Computed values

We ran r²SCAN on TiPtCu₄ (space group F-43m, cubic) and found that its formation energy per atom is -0.3 eV per atom.
When Sr4FeSbO8 (space group Cmmm) is calculated with r2SCAN+U, the electron effective mass along the a axis is 19 m_e and the effective mass of electrons along the crystallographic c axis is 20 m_e.
We ran HSE on K3Na2AgTe3 (space group Amm2) and found that its formation energy per atom is -1.0 eV per atom.
When LaIn₄ (space group Imma, orthorhombic) is calculated with r²SCAN, the hyperbolic spectral bandwidth Δ(ħω) is 0.00 eV and the average interband ε₂ between 800 and 2500 nm is 69.
When BeBrF (space group Pbcm, orthorhombic) is calculated with rev-vdW-DF2, the crystal density is 3.04 g/cm3 and the decomposition energy ΔEd (compound minus competing phases) is 91 meV/atom.
We ran HSE on C₁₂H₁₄ClN₅O₄ (space group P-1, triclinic) and found that its calculated direct band gap is 3.93 eV and its calculated band gap in the presence of spin-orbit coupling is 3.82 eV.
When a substitutional silicon impurity at the oxygen site in a-Hf₃₃.₃₃O₆₆.₆₇ (at.%) is calculated with HSE (remark: this method missed its lab check; a learned potential made the glass), the standard deviation over sites of the vertical charge transition level above the VBM, charge +1 to +2 is 0.32 eV, the standard deviation over sites of the vertical charge transition level above the VBM, charge +1 to 0 is 0.26 eV, the standard deviation over sites of the vertical charge transition level above the VBM, charge 0 to +1 is 0.24 eV, the standard deviation over sites of the vertical charge transition level above the VBM, charge 0 to -1 is 0.19 eV, the standard deviation over sites of the vertical charge transition level above the VBM, charge -1 to 0 is 0.63 eV and the standard deviation over sites of the vertical charge transition level above the VBM, charge -1 to -2 is 0.49 eV.
When Sr3YRhO6 (space group R-3c) is calculated with r²SCAN, the strontium phonon band centre is 144 cm^-1, the yttrium phonon band centre is 212 cm^-1, the rhodium phonon band centre is 250 cm^-1 and the oxygen phonon band centre is 386 cm^-1.